Simulation summary

YNiAl2 (space group Cmcm, No. 63) was studied in revPBE, where its unit cell volume equals 292.0 Å³ and its number of formula units Z equals 4.
Li2MgI4 (space group Cmmm) was studied in SCAN+rVV10, where its unit cell volume (Z = 2) equals 418.9 Å³.
Within r²SCAN, CaCuF5 (space group C2/c, No. 15) is found to have a unit cell volume of 385.3 Å³ and a number of atoms in the cell of 28.
ordered In0.5Ga0.5Se (space group I4/mcm, No. 140) was studied in PET-OMAD-S (machine-learned potential), where its unit cell volume (16 atoms) equals 393.7 Å³.
Ta4Nb5In (space group P4/mmm, No. 123) was studied in r²SCAN, where its unit cell volume equals 183.6 Å³, its number of formula units Z equals 1 and its volume per atom equals 18.36 Å³.
Within MACE-MPA-0 (machine-learned potential), GeSiO4 (space group P21) is found to have a unit cell volume (12 atoms) of 190.4 Å³.
Within RPBE, cubic BaTiO3 (space group Pm-3m) is found to have a unit cell volume (Z = 1) of 67.16 Å³.
TiCo7 (space group P-6m2, No. 187) was studied in EAM (force field), where its unit cell volume equals 94.91 Å³ and its number of atoms in the cell equals 8.
Within r²SCAN, LaZr2Ga2 (space group I4/mmm, No. 139) is found to have a unit cell volume of 239.9 Å³ and a number of atoms in the cell of 10.
Within HSE, MgAuZn2 (space group P4/mmm, No. 123) is found to have a unit cell volume (4 atoms) of 65.64 Å³.
Sr4Ca11MgO16 (space group I4/mmm, No. 139) was studied in r2SCAN0, where its unit cell volume (64 atoms) equals 915.8 Å³.
Pd5PtSn8 (space group P2/m, No. 10) was studied in MACE-MPA-0 (machine-learned potential), where its unit cell volume (Z = 1) equals 309.2 Å³.
sodium iron arsenide (NaFeAs) (space group P4/nmm, No. 129) was studied in r²SCAN (remark: doubtful), where its unit cell volume equals 103.9 Å³ and its number of atoms in the cell equals 6.
BaCuYSe3 (space group P2_1/m, No. 11) was studied in r²SCAN, where its unit cell volume equals 326.1 Å³ and its number of formula units Z equals 2.
Within r²SCAN, TaSbO4F2 (space group P3_2, No. 145) is found to have a unit cell volume (Z = 3) of 335.0 Å³ and a volume per atom of 13.96 Å³.
Within PET-OMat-S (machine-learned potential), Co6Pd (space group P-3m1, No. 164) is found to have a unit cell volume (14 atoms) of 162.4 Å³.